Simulation summary

r²SCAN predicts that Zr<sub>4</sub>ZnC<sub>2</sub>S (#187) has a real part of the relative permittivity at 633 nm of 0.76 and an imaginary permittivity ε″ at 633 nm of 12.
r²SCAN predicts that BeGeP<sub>2</sub> (#33) has an E<sub>form</sub> of -0.3 eV/atom.
r²SCAN predicts that Ba<sub>2</sub>ZnOsO<sub>6</sub> (#225) has an Im ε<sub>inter</sub> at ħω = 3 eV of 5.2 and an Im ε<sub>inter</sub> at ħω = 5 eV of 0.63.
r2SCAN+rVV10 predicts that Tl<sub>2</sub>PbUSe<sub>4</sub> (#10) has a Pb-site V<sub>zz</sub> of 2.55 ×10²¹ V/m² and an asymmetry parameter of the electric field gradient at Pb of 0.08.
HSE06 gives Al<sub>2</sub>Co<sub>2</sub>Ni<sub>2</sub>CuAg (#65) (remark: doubtful) an alloy formation enthalpy from the Pmmm parent compounds AlCoNiCu and AlCoNiAg of 8.165 meV per atom.
PBEsol+D3(BJ) gives HgCu<sub>5</sub> (#123) (remark: doubtful: it includes the strain energy of another functional's geometry) an E<sub>form</sub> of 0.1 eV/atom.
r2SCAN+rVV10 gives NiAu<sub>3</sub>Bi<sub>8</sub> (#148) a real part of the relative permittivity at 633 nm of -13 and an imaginary permittivity ε″ at 633 nm of 31.
r²SCAN predicts that Mg<sub>2</sub>Ir<sub>2</sub>Be (#127) has a first-step mass gain due to Mg uptake of 8.2 %.
DD-r2SCANH predicts that C<sub>8</sub>H<sub>12</sub>O<sub>4</sub> (#2) (external pressure of 2 GPa) has a theoretical smallest valence-to-conduction band gap at the same k-point of 7.181 eV.
r²SCAN gives MgCu<sub>5</sub>Zn<sub>4</sub> (#123) a V/N of 13 Å³/atom.
r2SCAN+rVV10 gives UGeI6 (C2/m) a nearest-neighbour Ge–I distance of 2.98 Å and a nearest-neighbour U–I distance of 2.99 Å.
r2SCAN+rVV10 predicts that BaSn<sub>2</sub>P<sub>2</sub> (#105) has a total magnetic moment per atom of 0.0 μB per atom.
HSE06 + spin-orbit coupling predicts that Pb7SnTe8 (Fm-3m) has a thermopower S (undoped, T = 300 K) of -75 μV K⁻¹, a thermopower S (undoped, T = 600 K) of -68 μV K⁻¹ and a thermopower S (undoped, T = 900 K) of -45 μV K⁻¹.
r2SCAN with HSE06 band edges gives copper-site manganese (Mn<sub>Cu</sub>) in Ag<sub>3</sub>Cu<sub>3</sub>P<sub>2</sub>S<sub>8</sub> (#1) (site at 0.49 0.86 0.75, multiplicity 1, Wyckoff letter a) a zero-phonon line energy E<sub>ZPL</sub> for capture of a hole by the defect with charge 0 of 1.62 eV, an E<sub>rel</sub> (h⁺ capture at q = 0) of 0.40 eV, a mean phonon energy ħω for hole capture at q = 0 of 32 meV and a photoluminescence peak energy for radiative recombination of a valence-band hole with the defect in charge state 0 of 1.22 eV.
HSE06 gives zinc-site copper (Cu<sub>Zn</sub>) in 2H-ZnS (remark: further charges may be stable) a no-phonon line energy for electron trapping by the defect in charge state 0 of 2.37 eV, a Franck-Condon shift d<sub>FC</sub> for capture of an electron by a center of charge 0 of 0.23 eV, a mean phonon energy ħω for electron capture at q = 0 of 34 meV, a lower bound to the Huang-Rhys S factor for electron capture at a centre in charge state 0 of 6.9, a classical activation energy for non-radiative electron capture by a centre of charge 0 of 4.89 eV and an emission maximum assuming radiative electron capture by a center of charge 0 of 2.14 eV.
r2SCAN+rVV10 with HSE06 band edges gives As on Sb's site in Ga4Sb3As (P-43m) (in the growth that favours it most) an energy of formation for net charge 0 with the electron chemical potential at the VBM of 0.01 eV.
r²SCAN gives NiRh6Al5 (Cmmm) a total magnetic moment per atom of 0.0 μB per atom.
HSE06 predicts that In<sub>2</sub>Ga<sub>2</sub>AlSb<sub>5</sub> (#44) has a theoretical smallest valence-to-conduction band gap at the same k-point of 0.695 eV.
r2SCAN with HSE06 band edges gives the a-ZrO<sub>2</sub>/Y<sub>3</sub>Cu interface (remark: a learned potential made the glass; doubtful) a p-type Schottky barrier of 4.34 eV.
r²SCAN gives MgMn<sub>2</sub>AlGe<sub>2</sub> (#99) an ω<sub>p</sub> of 3.43 eV, an rms Fermi velocity ⟨v_F²⟩^(1/2) of 4.60 ×10⁵ m/s, a product of resistivity and mean free path of 20.4 ×10⁻¹⁶ Ω m², a min. plasma freq. of 2.36 eV, a max. plasma freq. of 3.86 eV and a figure of merit ρλ along the optimal transport axis of 16.7 ×10⁻¹⁶ Ω m².
r²SCAN predicts that Ag<sub>2</sub>Au<sub>3</sub>Ge (#11) has an ω<sub>p</sub> of 5.31 eV, an rms Fermi velocity ⟨v_F²⟩^(1/2) of 8.97 ×10⁵ m/s, a product of resistivity and mean free path of 16.6 ×10⁻¹⁶ Ω m², a min. plasma freq. of 4.39 eV, a max. plasma freq. of 6.15 eV and a figure of merit ρλ along the optimal transport axis of 12.9 ×10⁻¹⁶ Ω m².
r2SCAN+rVV10 gives I4/mmm SrGa4(103) on P-3m1 BaMg2As2(10-11) a smallest cross-interface atomic separation of 2.58 Å and an interface dipole barrier of 1.28 eV.
r²SCAN gives B2 PdAl ((001)-plane biaxial strain: -1.2%) (remark: doubtful: the k-mesh, or the interpolation on it, may be too coarse) a wavenumber of the lowest-lying optical phonon at the Brillouin zone centre (negative if imaginary) of 238.7 cm⁻¹.
r2SCAN+rVV10 predicts that P63/mmc Ru(0001) on R-3c RhF3(01-12) (remark: this method failed a lab check: work of separation) has a work of separation of 1.92 J m-2.